Computed values

compound; space group; functional; result
Co2FeGe; P4/mmm, #123; r²SCAN + spin-orbit coupling; "orbital moments (spins along c, Co) 0.037 μB; orbital moments (spins along a, Co) 0.041 μB"
CoS2; Pnnm; r²SCAN + spin-orbit coupling; orbital moments (spins along b, Co) 0.035 μB
CrCo2Pt9; P4/mmm, #123; r²SCAN + spin-orbit coupling; "orbital moments (spins along c, Cr) 0.095 μB; orbital moments (spins along a, Cr) 0.116 μB"
TiMnAl2; Cmcm; r²SCAN + spin-orbit coupling; orbital moments (spins along c, Ti) -0.010 μB
Mn2VAl; Fm-3m, #225; r²SCAN + spin-orbit coupling; "orbital moments (spins along a, Mn) 0.005 μB; orbital moments (spins along a, V) -0.020 μB; orbital moments (spins along a, Al) 0.002 μB"
RbNa2NiO2; I4/mmm, #139; r²SCAN + spin-orbit coupling; "orbital moments (spins along b, Ni) 0.040 μB; orbital moments (spins along a, Ni) 0.053 μB"
Ru2FeGa; Fm-3m, #225; r²SCAN + spin-orbit coupling; "orbital moments (spins along [1 1 −1], Ru) -0.012 μB; orbital moments (spins along [1 −1 0], Fe) 0.053 μB"
CoNiRh; I4mm, #107; r²SCAN + spin-orbit coupling; "orbital moments (spins along c, Co) 0.083 μB; orbital moments (spins along c, Ni) 0.052 μB; orbital moments (spins along a, Co) 0.074 μB; orbital moments (spins along a, Ni) 0.050 μB"
orthorhombic MnCoSi; -; r²SCAN + spin-orbit coupling; orbital moments (spins along c, Co) 0.033 μB
Fe2Ni9Pd; P4/mmm, #123; r²SCAN + spin-orbit coupling; "orbital moments (spins along c, Pd) 0.030 μB; orbital moments (spins along a, Pd) 0.020 μB"
Sc4Co2PtZn; R-3m, #166; r²SCAN + spin-orbit coupling; "orbital moments (spins along a, Co) 0.051 μB; orbital moments (spins along a, Pt) 0.001 μB"
CoZn7; Fm-3m, #225; r²SCAN + spin-orbit coupling; orbital moments (spins along a, Co) 0.075 μB
CrV2Te6; C2/m, #12; r²SCAN + spin-orbit coupling; orbital moments (spins along [0.53 0 1], V) -0.024 μB
Ti2CrAg; P4/mmm; r²SCAN + spin-orbit coupling; "orbital moments (spins along c, Ti) -0.005 μB; orbital moments (spins along a, Ti) -0.005 μB"
MgCo2NiC; P4/mmm, #123; r²SCAN + spin-orbit coupling; orbital moments (spins along a, Co) 0.050 μB
Hf4Fe2Ga5; P2/m, #10; r²SCAN + spin-orbit coupling; orbital moments (spins along b, Fe) 0.035 μB
NiMn3O8; R-3m, #166; r²SCAN + spin-orbit coupling; "orbital moments (spins along c, Ni) 0.008 μB; orbital moments (spins along c, Mn) -0.015 μB; orbital moments (spins along a, Ni) 0.006 μB"
Sr3FeN3; P63/m; r²SCAN + spin-orbit coupling; orbital moments (spins along c, Fe) -0.008 μB
Mn4Co7As6; Im-3m, #229; r²SCAN + spin-orbit coupling; "orbital moments (spins along a, Mn) 0.010 μB; orbital moments (spins along a, As) 0.002 μB"
CrHfN2; I41/amd, #141; r²SCAN + spin-orbit coupling; orbital moments (spins along a, Cr) -0.022 μB
CaMgCo2Ge2; P-3m1, #164; r²SCAN + spin-orbit coupling; orbital moments (spins along a, Co) 0.068 μB
Cu2GaF6; Pnnm; r²SCAN + spin-orbit coupling; "orbital moments (spins along c, Cu) 0.035 μB; orbital moments (spins along a, Cu) 0.055 μB"
LaFeGa6; P4/mmm; r²SCAN + spin-orbit coupling; orbital moments (spins along a, Fe) 0.052 μB
ZrRu4Zn2Ge; P4/mmm, #123; r²SCAN + spin-orbit coupling; orbital moments (spins along a, Zr) -0.001 μB
TaFeRh2; P4/mmm; r²SCAN + spin-orbit coupling; "orbital moments (spins along c, Ta) -0.027 μB; orbital moments (spins along c, Fe) 0.061 μB; orbital moments (spins along a, Ta) -0.023 μB"
GaVF4; C2/c, #15; r²SCAN + spin-orbit coupling; orbital moments (spins along b, V) -0.031 μB
Co2MoGa; P4/mmm, #123; r²SCAN + spin-orbit coupling; "orbital moments (spins along c, Co) 0.060 μB; orbital moments (spins along a, Co) 0.057 μB"
CrMn2NiN; P-4m2, #115; r²SCAN + spin-orbit coupling; "orbital moments (spins along c, Ni) 0.007 μB; orbital moments (spins along a, Ni) 0.003 μB"
Y2Fe3Al; P63/mmc, #194; r²SCAN + spin-orbit coupling; orbital moments (spins along c, Y) -0.003 μB
LiScVF6; P42nm, #102; r²SCAN + spin-orbit coupling; "orbital moments (spins along c, V) -0.026 μB; orbital moments (spins along a, V) -0.027 μB"
TiMnRhIr; F-43m, #216; r²SCAN + spin-orbit coupling; "orbital moments (spins along a, Mn) 0.021 μB; orbital moments (spins along a, Rh) 0.021 μB; orbital moments (spins along a, Ir) 0.023 μB"
NiRh4IrGa2; P4/mmm, #123; r²SCAN + spin-orbit coupling; "orbital moments (spins along c, Ni) 0.072 μB; orbital moments (spins along a, Ni) 0.049 μB"